First-principles data

With HSE06, we obtain for SiO$_2$ layer on 4H-SiC(0001) with Si replaced by As at the interface (incorporated dose: 1.74x10^14 at/cm2) (remark: energies inside the oxide are probably several eV too high; an idealized interface; this method failed its lab check) a ΔE(X_Si, 4H-SiC bulk) vs. main interface site of -0.02 eV, a relative energy of the substitutional impurity on the Si site in the third atomic layer of 4H-SiC, referenced to the main interface site of 0.00 eV and a site energy when replacing silicon in the interior of SiO$_2$, with the main interface site taken as zero of 3.08 eV.

With HSE06, we obtain for carbon impurity on the Si site at the Si(001)/SiO$_2$ interface, structural model including a dimer (incorporated dose: 1.69x10^14 at/cm2) (remark: energies inside the oxide are probably several eV too high; an idealized interface; this method failed its lab check) a relative energy when substituting for Si in the bulk-like region of Si (main interface site = 0) of 0.83 eV, a site energy when replacing a host atom in the second silicon atomic layer, with the main interface site taken as zero of 0.00 eV and a site energy when replacing silicon in the interior of SiO$_2$, with the main interface site taken as zero of 5.16 eV.

Calculations on Si→Ga substitution at the NiSi(212)/Si(001) junction interface (incorporated dose: 1.69x10^14 at/cm2) with r2SCAN (remark: the contact is strongly strained; an idealized interface; this method failed its lab check) yield a relative energy when substituting for Si in the bulk-like region of Si (main interface site = 0) of 0.90 eV, a relative energy (Si site in the 7th atomic layer of Si vs. main interface site) of 0.87 eV, an energy for Si-site substitution in the third atomic layer of Si with respect to the main interfacial site of 0.46 eV, an energy with respect to the main interfacial site when replacing Si in the first atomic layer of silicon of 0.01 eV, a ΔE (substituting for Si in NiSi atomic layer 2, relative to the main interface site) of 0.00 eV and a site energy when replacing silicon in the interior of NiSi, with the main interface site taken as zero of 0.25 eV.

Calculations on As in place of Si at the interface of NiSi2(111) on Si(111), type B (1.95×10¹⁴ per cm²) with r2SCAN (remark: an idealized interface; this method failed its lab check) yield a relative energy when substituting for Si in the bulk-like region of Si (main interface site = 0) of 0.50 eV, a relative energy ΔE (Si site, Si atomic layer 6, main interface site = 0) of 0.41 eV, an energy for Si-site substitution in the third atomic layer of Si with respect to the main interfacial site of 0.25 eV, a site energy when replacing a host atom in the second silicon atomic layer, with the main interface site taken as zero of 0.09 eV, an energy with respect to the main interfacial site when replacing Si in the first atomic layer of silicon of 0.00 eV and a relative energy when substituting for Si in the first NiSi$_2$ atomic layer (main interface site = 0) of 0.20 eV.

With r2SCAN, we obtain for NiSi$_2$(110)/Si(110) interface with Sb substituted for Si (incorporated dose: 1.59x10^14 at/cm2) (remark: a nearly equal site gives another shift; an idealized interface; this method failed its lab check) a relative energy when substituting for Si in the bulk-like region of Si (main interface site = 0) of 0.51 eV, a ΔE vs. main interface site (Si site, atomic layer 5 of Si) of 0.42 eV, an energy for Si-site substitution in the third atomic layer of Si with respect to the main interfacial site of 0.28 eV, a site energy when replacing a host atom in the second silicon atomic layer, with the main interface site taken as zero of 0.07 eV, an energy with respect to the main interfacial site when replacing Si in the first atomic layer of silicon of 0.00 eV and a relative energy when substituting for Si in the first NiSi$_2$ atomic layer (main interface site = 0) of 0.16 eV.

With HSE06, we obtain for Ge in place of Si at the interface of SiO2 on Si(111), abrupt model (1.95×10¹⁴ per cm²) (remark: energies inside the oxide are probably several eV too high; an idealized interface; this method failed its lab check) a relative energy when substituting for Si in the bulk-like region of Si (main interface site = 0) of 0.08 eV, a site energy when replacing a host atom in the second silicon atomic layer, with the main interface site taken as zero of 0.00 eV and a site energy when replacing silicon in the interior of SiO$_2$, with the main interface site taken as zero of 3.86 eV.

Calculations on Si→Bi substitution at the WSi$_2$(110)/Si(001) junction interface (incorporated dose: 1.12x10^14 at/cm2) with r2SCAN (remark: an idealized interface; this method failed its lab check) yield a relative energy when substituting for Si in the bulk-like region of Si (main interface site = 0) of 0.93 eV, a relative energy (Si site in the 7th atomic layer of Si vs. main interface site) of 0.76 eV, an energy for Si-site substitution in the third atomic layer of Si with respect to the main interfacial site of 0.30 eV, a site energy when replacing a host atom in the second silicon atomic layer, with the main interface site taken as zero of 0.02 eV, an energy with respect to the main interfacial site when replacing Si in the first atomic layer of silicon of 0.00 eV and a site energy when replacing silicon in the interior of WSi$_2$, with the main interface site taken as zero of 3.76 eV.

With r2SCAN, we obtain for Co impurity on the Ti site at the interface between C54-phase TiSi$_2$(010) and Si(001) (incorporated dose: 1.35x10^14 at/cm2) (remark: another sort of site lies lower; the contact is strongly strained; an idealized interface; this method failed its lab check) a ΔE of X_Ti in the first C54-TiSi$_2$ atomic layer vs. the main interface site of 0.00 eV, an energy with respect to the main interfacial site when replacing Si in the first atomic layer of silicon of -1.22 eV, an E(X_Ti, second atomic layer, C54-TiSi$_2$) − E(main interface site) of 0.09 eV, an E$_{rel}$ (X_Ti, layer 3 of C54 TiSi$_2$) vs. main interface site of 0.70 eV, a substitutional impurity energy on the Ti site in bulk C54-TiSi$_2$, relative to the main interface site of 1.16 eV and an energy of the impurity on an interstitial site within the C54-phase TiSi$_2$ interior, measured from the main interface site of 0.58 eV.

With r2SCAN, we obtain for interfacial Se_Si in the rough model of SiO$_2$ on Si(001) (incorporated dose: 1.69x10^14 at/cm2) (remark: another sort of site lies lower; energies inside the oxide are probably several eV too high; a lone dopant may differ; an idealized interface; this method failed its lab check) a relative energy when substituting for Si in the bulk-like region of Si (main interface site = 0) of 0.84 eV, a relative energy ΔE (Si site, Si atomic layer 6, main interface site = 0) of 0.92 eV, an energy for Si-site substitution in the third atomic layer of Si with respect to the main interfacial site of 0.18 eV, an energy with respect to the main interfacial site when replacing Si in the first atomic layer of silicon of 0.88 eV, a site energy when replacing a host atom in the second silicon atomic layer, with the main interface site taken as zero of 0.00 eV and a relative total energy with the impurity replacing an interfacial O atom, main interface site as zero of -1.40 eV.

With r2SCAN, we obtain for indium substituted for germanium or silicon at the interface of Si$_{0.5}$Ge$_{0.5}$ grown on Si(110) (incorporated dose: 1.19x10^14 at/cm2) (remark: the alloy is an ordered stand-in) a ΔE (substituting for Si in Si$_{0.5}$Ge$_{0.5}$ atomic layer 2, relative to the main interface site) of 0.00 eV, a ΔE (substituting for Ge in Si$_{0.5}$Ge$_{0.5}$ atomic layer 2, relative to the main interface site) of 0.03 eV, a site energy when replacing germanium in the interior of Si$_{0.5}$Ge$_{0.5}$, with the main interface site taken as zero of 0.00 eV and a site energy when replacing silicon in the interior of Si$_{0.5}$Ge$_{0.5}$, with the main interface site taken as zero of -0.03 eV.

Calculations on Mg in place of Ge or Si at the interface of Ge on Si(110) (1.59×10¹⁴ per cm²) with r2SCAN yield an energy with respect to the main interfacial site when replacing Ge in the first atomic layer of germanium of 0.22 eV, a site energy when replacing a host atom in the second germanium atomic layer, with the main interface site taken as zero of 0.00 eV and a relative energy when substituting for Ge in the bulk-like region of Ge (main interface site = 0) of -0.08 eV.

With r2SCAN, we obtain for tin substituted for germanium or silicon at the interface of Si$_{0.5}$Ge$_{0.5}$ grown on Si(110) (incorporated dose: 1.19x10^14 at/cm2) (remark: the alloy is an ordered stand-in) a relative energy when substituting for Si in the bulk-like region of Si (main interface site = 0) of 0.01 eV, a ΔE vs. main interface site (Si site, atomic layer 5 of Si) of 0.01 eV, an energy for Si-site substitution in the third atomic layer of Si with respect to the main interfacial site of 0.00 eV, a site energy when replacing a host atom in the second silicon atomic layer, with the main interface site taken as zero of 0.01 eV, an energy with respect to the main interfacial site when replacing Si in the first atomic layer of silicon of 0.00 eV and a ΔE (substituting for Si in Si$_{0.5}$Ge$_{0.5}$ atomic layer 2, relative to the main interface site) of 0.02 eV.